{"compound": "In1 Rb1", "space_group": "R-3m, no. 166", "system": "(0001) facet", "method": "RPBE", "hydrogen adsorption energy calculated with the RPBE functional [eV]": 0.263, "ΔE_CO* (RPBE) [eV]": -0.13, "RPBE adsorption energy of H relative to that of CO [eV]": 0.40}
{"compound": "Tc3Ge2As", "space_group": "Pnma", "system": "(103) surface", "method": "RPBE", "hydrogen adsorption energy calculated with the RPBE functional [eV]": -0.64, "ΔE_OH* (RPBE) [eV]": -0.44, "RPBE adsorption energy of H relative to that of OH [eV]": -0.20}
{"compound": "FeB-type MnB", "space_group": "Pnma", "system": "(210) surface, slab: large", "method": "RPBE", "hydrogen adsorption energy calculated with the RPBE functional [eV]": -0.37, "sulfur adsorption energy calculated with the RPBE functional [eV]": -1.55, "ΔE_H* − ΔE_S* (RPBE) [eV]": 1.18}
{"compound": "Hf3 P1 Se3", "space_group": "I4132, no. 214", "system": "(100) facet", "method": "RPBE", "hydrogen adsorption energy calculated with the RPBE functional [eV]": 0.32}